r²SCAN run on HfTeO5 [C2/c] finished: electron effective mass = 0.57 m_e
r²SCAN run on hexagonal Y2CSb [P63/mmc] finished: incompressibility = 90 GPa
r²SCAN run on hexagonal Mn4ZnAlC2 [P-6m2] finished: reflectivity (450 nm) = 46 %, reflectivity (550 nm) = 51 %, reflectivity (633 nm) = 49 %, reflectivity (650 nm) = 50 %
r²SCAN run on monoclinic Y2CuB4O10 [P21/c] finished: energy above the hull (EAH) = 3 meV atom⁻¹, cohesive energy = 6.69 eV atom⁻¹, D_calc = 4.78 g/cc